When La2Ag2Zn15 [R-3m] is calculated with DFT-r2SCAN, the E_above_hull is 0.0 meV atom⁻¹, the cohesive energy is 2.16 eV per atom, the N(EF) is 0.37 per eV per atom, the band value of the electronic specific heat coefficient is 16.5 mJ/(mol K²) and the crystallographic density Dx is 7.74 g/cm^3.

We ran r2SCAN+rVV10 on CsScGeS3 [P21/m] and found that its lattice vibrational entropy at 50 K is 27.6 J/(mol K), its lattice vibrational entropy at 100 K is 72.6 J/(mol K), its lattice vibrational entropy at 200 K is 148.2 J/(mol K), its lattice vibrational entropy at 298 K is 201.6 J/(mol K), its lattice vibrational entropy at 600 K is 301.8 J/(mol K) and its lattice vibrational entropy at 1000 K is 377.4 J/(mol K).

We ran PBEsol+DMFT on MoMnFeZn [F-43m] (on the lattice of MoMnFeAl) and found that its γel is 31.524 mJ/(mol K²).

We ran DFT-r2SCAN on Ga6Au8Ag [R-3] and found that its E_above_hull is 43 meV atom⁻¹, its cohesive energy is 3.30 eV per atom, its N(EF) is 0.27 per eV per atom, its band value of the electronic specific heat coefficient is 9.4 mJ/(mol K²), its crystallographic density Dx is 12.42 g/cm^3 and its spin-orbit-corrected formation energy per atom is -0.158 eV per atom.

We ran DFT-r2SCAN on Ti3TaAl2C2 [P3m1] and found that its E_above_hull is 2 meV atom⁻¹, its cohesive energy is 6.32 eV per atom, its N(EF) is 0.34 per eV per atom, its band value of the electronic specific heat coefficient is 6.32 mJ/(mol K²), its crystallographic density Dx is 6.00 g/cm^3 and its spin-orbit-corrected formation energy per atom is -0.764 eV per atom.

When Au6CuMg3 [P2_1/m] is calculated with DFT-r2SCAN, the E_above_hull is 18 meV atom⁻¹, the cohesive energy is 3.37 eV per atom, the N(EF) is 0.26 per eV per atom, the band value of the electronic specific heat coefficient is 6.2 mJ/(mol K²), the crystallographic density Dx is 13 g/cm^3 and the spin-orbit-corrected formation energy per atom is -0.419 eV per atom.

We ran DFT-r2SCAN on TiRuRhIn [F-43m] and found that its E_above_hull is 12 meV atom⁻¹, its cohesive energy is 5.37 eV per atom, its N(EF) is 0.10 per eV per atom, its band value of the electronic specific heat coefficient is 0.96 mJ/(mol K²) and its crystallographic density Dx is 9.91 g/cm^3.

We ran r2SCAN+rVV10 on a-Al0.85La0.15O1.5 (remark: a learned potential made the glass) and found that its S_vib(300 K) is 1.83 k_B per atom and its zero-point energy per atom is 85.2 meV atom⁻¹.

We ran r2SCAN, harmonic on SnZr2 [P6_3/mmc] and found that its r2SCAN first phonon gap ω_top/ω_bottom (no gap = 1) is 1, its r2SCAN zero-point vibrational energy is 27.2 meV atom⁻¹ and its harmonic vibrational entropy at 298 K from r2SCAN is 106.8 J/(mol K).

We ran DFT-r2SCAN on Sc4Pd3Zn [P4/mmm] and found that its E_above_hull is 1 meV atom⁻¹, its cohesive energy is 4.52 eV per atom, its N(EF) is 0.59 per eV per atom, its band value of the electronic specific heat coefficient is 11.20 mJ/(mol K²) and its crystallographic density Dx is 6.52 g/cm^3.

We ran a learned potential, harmonic, at constant volume, without any electrons' part, on a structure that the potential relaxed and DFT didn't on trifluorosulfonium tetrafluoroborate ((SF3)(BF4)) [P2_13] and found that its lattice specific heat Cv at 298 K (harmonic phonons, ML potential) is 153.9 J/(mol K).

We ran DFT-r2SCAN on ZrMn6AlSn5 [P-6m2] and found that its E_above_hull is 21 meV atom⁻¹, its cohesive energy is 3.63 eV per atom, its N(EF) is 0.56 per eV per atom, its band value of the electronic specific heat coefficient is 17.2 mJ/(mol K²), its crystallographic density Dx is 7.34 g/cm^3 and its spin-orbit-corrected formation energy per atom is -0.166 eV per atom.